Calculated properties

Q: What does r2SCAN give for Cu2HfSe3 [C2/m]?
A: The 11 component of the elastic stiffness tensor in Voigt notation is 111 GPa, the 12 component of the elastic stiffness tensor in Voigt notation is 35.2 GPa, the 13 component of the elastic stiffness tensor in Voigt notation is 33.1 GPa, the 22 component of the elastic stiffness tensor in Voigt notation is 117 GPa, the 23 component of the elastic stiffness tensor in Voigt notation is 36.3 GPa and the 33 component of the elastic stiffness tensor in Voigt notation is 79.0 GPa.

Task: estimate the r²SCAN+rVV10 with HSE06 band edges result for antisite Sb on the Ga sublattice in GaAl4Sb5 [Imm2, No. 44].
Answer: double donor level (2+/+) above Ev 0.42 eV, double donor level (2+/+) below Ec 1.18 eV, donor level (+/0) above Ev 0.84 eV, donor level (+/0) below Ec 0.76 eV, transition level (0/2-) above Ev 1.53 eV and transition level (0/2-) below Ec 0.07 eV

Task: estimate the r²SCAN+U shifted to the HSE06 gap result for Li5Ni3Sn2O10 [P-1].
Answer: refractive index for 589 nm light polarised at an angle of 38° to the a-axis 1.21, refractive index for 589 nm light polarised at an angle of 25° to the b-axis 1.81 and principal refractive index at 589 nm (axis inclined 32° to c) 1.97

Task: estimate the r2SCAN result for Cu8GaGe2 [Immm, No. 71].
Answer: imaginary part of the interband dielectric function at 3 eV 12 and imaginary part of the interband dielectric function at 5 eV 7.2

Task: estimate the r²SCAN+rVV10 result for Ba2N2Te [C2/m, No. 12].
Answer: formation energy relative to the convex hull 60 meV atom⁻¹, E_coh per atom 4.55 eV per atom, density 5.18 g cm⁻³ and formation enthalpy with spin-orbit coupling -1.238 eV per atom

Task: estimate the r²SCAN+rVV10 result for cubic lead sulfide (100) on top of rhombohedral KHoS2(10-14).
Answer: interfacial work of separation 0.892 J/m2, shortest distance across the interface 2.76 angstrom and interfacial dipole energy 0.375 eV

Task: estimate the r²SCAN with HSE06 band edges result for C on P's site in chalcopyrite CdGeP2 [I-42d].
Answer: acceptor level (0/-) above Ev 0.02 eV and acceptor level (0/-) below Ec 1.65 eV

Q: What does LDA give for Zn2HgPI3 [Pm, No. 6]?
A: The hole conductivity effective mass (directional harmonic mean) is 0.554 m_e.

Task: estimate the r²SCAN+rVV10 result for Pm-3m CoGa(111) on P63/mmc Zn(0001).
Answer: interfacial work of separation 3.19 J/m2, shortest distance across the interface 2.38 angstrom and work function of CoGa minus that of Zn 0.260 eV

Q: What does r²SCAN+U give for TlVW2O8 [P-3m1]?
A: The formation energy relative to the convex hull is 42 meV atom⁻¹ and the density is 5.97 g cm⁻³.

Task: estimate the r2SCAN result for BiRhTeO6 [P-31c, No. 163].
Answer: principal EFG component Vzz at the Te site 5.75 ×10²¹ V/m², asymmetry parameter η of the Te EFG tensor 0.00, principal EFG component Vzz at the O site -12.1 ×10²¹ V/m², asymmetry parameter η of the O EFG tensor 0.55, O quadrupolar coupling magnitude 7.46 MHz and maximum oxygen nuclear quadrupole resonance (NQR) frequency 2.13 MHz

Task: estimate the r²SCAN+rVV10 result for ThSe2 [Pnma, No. 62].
Answer: phonon contribution to the Helmholtz free energy (T = 50 K) 22 meV atom⁻¹, phonon contribution to the Helmholtz free energy (T = 100 K) 16 meV atom⁻¹, phonon contribution to the Helmholtz free energy (T = 200 K) -9 meV atom⁻¹, phonon contribution to the Helmholtz free energy (T = 298 K) -45 meV atom⁻¹, phonon contribution to the Helmholtz free energy (T = 600 K) -202 meV atom⁻¹ and phonon contribution to the Helmholtz free energy (T = 1000 K) -469 meV atom⁻¹

Q: What does PBEsol give for NiCoSe3 [Cmc21, No. 36]?
A: The ΔEf is -0.31 eV per atom.

Task: estimate the r2SCAN result for Sr4Mg3Zn2 [C2/m].
Answer: optical reflectivity R at 450 nm 60 %, optical reflectivity R at 550 nm 68 %, optical reflectivity R at 633 nm 71 % and optical reflectivity R at 650 nm 71 %

Q: What does r²SCAN+rVV10 with HSE06 band edges give for a film of cubic zinc telluride (110) on tin selenide (100) [Pnma]?
A: The valence band step from SnSe to ZnTe is -0.611 eV and the conduction band step from SnSe to ZnTe is 0.441 eV.

Task: estimate the r²SCAN+rVV10 result for K6BaCl8 [Fm-3m, No. 225].
Answer: effective mass of electrons 0.46 m_e

Q: What does r2SCAN give for ScTiFeCo [F-43m, No. 216]?
A: The Weiss temperature θW is 415 K.

Task: estimate the r2SCAN result for PuNiC2 [Amm2, No. 38].
Answer: principal EFG component Vzz at the Ni site 2.09 ×10²¹ V/m², asymmetry parameter η of the Ni EFG tensor 0.24, Ni quadrupolar coupling magnitude 8.18 MHz, maximum nickel nuclear quadrupole resonance (NQR) frequency 4.13 MHz, principal EFG component Vzz at the C site -2.63 ×10²¹ V/m² and asymmetry parameter η of the C EFG tensor 0.26

Task: estimate the r2SCAN result for La3NbO7 [C2221, No. 20].
Answer: principal EFG component Vzz at the Nb site 9.99 ×10²¹ V/m², asymmetry parameter η of the Nb EFG tensor 0.42, Nb quadrupolar coupling magnitude 77.3 MHz and maximum niobium nuclear quadrupole resonance (NQR) frequency 12.7 MHz

Q: What does r²SCAN with HSE06 band edges give for a Zn-site vacancy in Mg2ZnO3 [Cmc21, No. 36]?
A: The zero-phonon line (ZPL) for electron capture at q = -1 is 1.50 eV, the reorganization energy for electron capture by the q = -1 defect is 0.97 eV, the average phonon energy ⟨ħω⟩ for electron trapping at a defect of charge -1 is 61 meV, the Huang–Rhys factor (lower bound) for electron capture in the -1 charge state is 15.9 and the classical NMP barrier (e⁻ capture, initial charge state -1) is 0.07 eV.

Task: estimate the r²SCAN+rVV10 result for C5H9Cl2N3 [P21/c, No. 14].
Answer: energy separation between the two highest valence bands 0.00 eV

Q: What does HSE06 give for Mg2CuGaSe4 [Aem2, No. 39]?
A: The relative energy E_rel (reference: I-42m ordering) is 14.11 meV atom⁻¹.

Q: What does r2SCAN give for BaIn4Ga3 [P4/mmm]?
A: The unscreened Drude plasma energy is 5.02 eV, the minimum Drude plasma frequency over polarization directions is 2.84 eV, the lowest volume plasmon energy Ep is 11.31 eV, the −ε1/ε2 at 633 nm is 0.14, the solar absorptance αs (opaque) is 32 % and the visible light transmission (VLT) through a 10 nm film is 15 %.

Q: What does r2SCAN give for LaSc5Rh4 [P4/mmm, No. 123]?
A: The resistivity–mean free path product along the worst axis is 77.5 ×10⁻¹⁶ Ω m².